compound  symmetry  method  remark  result
Pr-Au-In compound Pr2Au3In5  Cmc21, #36  DFT-r2SCAN  4f moments left out  magnetic moment per formula unit 0.00 μB
La5Sb4P  P-3m1  r2SCAN+rVV10  -  total magnetic moment 0.00 μB per formula unit
Hf2GeO6  Pbcn  DFT-r2SCAN  -  net magnetic moment 0.00 μB per formula unit
lanthanum titanium arsenide (LaTiAs2)  R-3m, #166  DFT-r2SCAN  -  total magnetization 0.00 μB per formula unit
Cu2Nb4O11  C2/c  DFT-r2SCAN  -  total magnetic moment per formula unit 0.00 μB
lead thorium oxide (Pb3Th5O4)  P4/mmm, #123  DFT-r2SCAN  the magnetic order is undecided  total magnetic moment per formula unit 0.93 μB
silver chromium oxide (AgCrO2)  C2/m, #12  LDA+U  -  magnetic moment 0.00 μB per formula unit
TeO2  P21/c, #14  DFT-r2SCAN  -  total magnetization 0.00 μB per formula unit
strontium zirconium tin sulfide (SrZr2SnS6)  Pmn21, #31  DFT-r2SCAN  -  magnetic moment per formula unit 0.00 μB
Ce-Pt compound CePt8  R-3m, #166  DFT-r2SCAN  the magnetic order is undecided  total spin moment 0.00 μB per formula unit
CoRh6Ni  I4/mmm  DFT-PBEsol  doubtful; another spin order may be lower  net magnetic moment 1.52 μB per formula unit
Mn-Pt compound MnPt  Pmma, #51  optPBE-vdW  -  magnetic moment 0.00 μB/formula unit
InPbCrF6  P3  TM  another spin order may be lower  net moment 3.00 μB/formula unit
uranium copper arsenide (UCuAs2)  P4/nmm, #129  optB88-vdW  other calculations of this phase find no net moment  total magnetic moment per formula unit 2.10 μB
erbium molybdenum oxide (ErMoO4)  I41/amd, #141  DFT-r2SCAN  doubtful; another spin order may be lower  total magnetic moment 2.00 μB per formula unit
W-Co-Al compound WCo4Al  F-43m, #216  DFT-PBEsol  doubtful; another spin order may be lower  total spin moment 1.43 μB per formula unit
niobium telluride (Nb3Te2)  I4/mmm, #139  DFT-r2SCAN  -  total spin moment 0.00 μB/formula unit
gadolinium gold copper arsenide (Gd2Au2Cu4As5)  I4/mmm, #139  PBE+U  another spin order may be lower  magnetic moment 14.22 μB/formula unit
2H delafossite CrCuO2  -  DFT (LDA)  other calculations of this phase find no net moment  total magnetization per formula unit 3.0 μB
K2Sr2Mo3O12  P1  DFT-r2SCAN  -  total magnetization per formula unit 0.00 μB
calcium titanium vanadium nitride (Ca2TiVN4)  P21/m, #11  DFT-r2SCAN  -  net moment 0.00 μB/formula unit
CuIn3Sb2Te2  P-4m2  r2SCAN+rVV10  -  magnetic moment 0.00 μB/formula unit
CuGaSi2N4  I-4  r2SCANh  -  total spin moment per formula unit 0.00 μB
aluminum vanadium sulfide (Al2VS4)  P-3m1, #164  r2SCAN+rVV10  -  magnetic moment 0.00 μB per formula unit
Na8Li3Au5O8  Pm  r2SCANh  -  total magnetization per formula unit 0.00 μB
Dy-Cu-Cd compound DyCuCd  P-62m, #189  DFT-r2SCAN  4f moments left out  total magnetic moment per formula unit 0.00 μB
Ag15BiAl16Se24S8  P1  r2SCANh  -  magnetic moment per formula unit 0.00 μB
La3BiO  Pm-3m  r2SCAN+rVV10  -  total magnetic moment 0.00 μB per formula unit
sodium manganese tin iodide (Na2MnSnI6)  R3, #146  DFT-r2SCAN  other calculations of this phase find no net moment  total magnetic moment per formula unit 5.0 μB
Sn2SbO6  P21, #4  r2SCAN+rVV10  -  total magnetic moment per formula unit 0.00 μB
LuGa3  Pm-3m  DFT-r2SCAN  -  total magnetization 0.00 μB per formula unit
Mn-Fe-Co-Rh compound MnFe3Co3Rh  P4/mbm, #127  DFT-r2SCAN  -  magnetic moment per formula unit 18.85 μB